1. Ca2CrF6 (space group P42/mnm): r2SCAN+U CBM effective mass 4.40 m_0